formula, symmetry, functional, result
TaNbCr4, I-4m2, PBEsol+DMFT, electronic heat capacity coefficient 19.776 mJ/(mol K²)
HfPd2Si, P63/mmc, PBEsol+DMFT, electronic heat capacity coefficient 6.400 mJ/(mol K²)
Ce2SeCl2, R-3m, r2SCAN+rVV10, distance to the convex hull 28 meV/atom; cohesive energy E_c 5.11 eV/atom; density of states at the Fermi level 0.67 per eV per atom; band value of the electronic specific heat coefficient 7.85 mJ/(mol K²); density 5.05 g cm⁻³
ZrTiAs, I4/mmm, PBEsol+DMFT, electronic heat capacity coefficient 4.476 mJ/(mol K²)
Ba3BiO, Pm-3m, r2SCAN+rVV10, isochoric heat capacity C_V at T = 50 K 71.5 J/(mol K); isochoric heat capacity C_V at T = 100 K 100.5 J/(mol K); isochoric heat capacity C_V at T = 200 K 116.5 J/(mol K); isochoric heat capacity C_V at T = 298 K 121.0 J/(mol K); isochoric heat capacity C_V at T = 600 K 123.5 J/(mol K); isochoric heat capacity C_V at T = 1000 K 124.5 J/(mol K)
CaPt3P, I4mm, r2SCAN meta-GGA, distance to the convex hull 20 meV/atom; cohesive energy E_c 5.45 eV/atom; density of states at the Fermi level 0.67 per eV per atom; band value of the electronic specific heat coefficient 7.85 mJ/(mol K²); density 12.52 g cm⁻³; formation enthalpy with spin-orbit coupling -0.915 eV/atom
RuRh2Pt6, C2/m, r2SCAN meta-GGA, distance to the convex hull 32 meV/atom; cohesive energy E_c 5.69 eV/atom; density of states at the Fermi level 1.49 per eV per atom; band value of the electronic specific heat coefficient 31.59 mJ/(mol K²); density 18.4 g cm⁻³; formation enthalpy with spin-orbit coupling 0.003 eV/atom
TiMoSn, I4/mmm, r2SCAN meta-GGA, distance to the convex hull 97 meV/atom; cohesive energy E_c 4.68 eV/atom; density of states at the Fermi level 0.85 per eV per atom; band value of the electronic specific heat coefficient 6.00 mJ/(mol K²); density 7.63 g cm⁻³; formation enthalpy with spin-orbit coupling -0.153 eV/atom